Computed values

Hf2IrCo3 in R-3m
functional: HSE06
magnetization M: 0.77 μB per atom

orthorhombic MoV2Nb3 in Cmmm
functional: r2SCAN
magnetization M: 0.00 μB per atom

orthorhombic CuNd2SbO7 in Imma
functional: r2SCAN+U
remark: 4f moments left out
magnetization M: 0.00 μB per atom

La2NiP2 in P63/mmc
functional: r2SCAN
magnetization M: 0.00 μB per atom

Tl2Ag(CO3)2 in C2/m
functional: r2SCAN
magnetization M: 0.00 μB per atom

tetragonal PuK2O4 in I4/mmm
functional: r2SCAN+U
magnetization M: 0.00 μB per atom

cubic AlIrLa4 in F-43m
functional: r2SCAN
magnetization M: 0.07 μB per atom

orthorhombic La2SbO5 in Immm
functional: r2SCAN+rVV10
magnetization M: 0.00 μB per atom

orthorhombic Y3SiO in Pnma
functional: r2SCAN
magnetization M: 0.20 μB per atom

cubic Fe3Si in Fm-3m, -1.5% uniaxial strain along [111]
functional: PBEsol
magnetization M: 1.16 μB per atom
experiment: unstrained Fe3Si (D0_3, Fm-3m): saturation moment per atom = 1.15 μB (polycrystal, 300 K, MPMS magnetometry)

TiSn2 in Fddd
functional: r2SCAN
magnetization M: 0.00 μB per atom

monoclinic W5SbO20N in C2
functional: r2SCAN+U
magnetization M: 0.00 μB per atom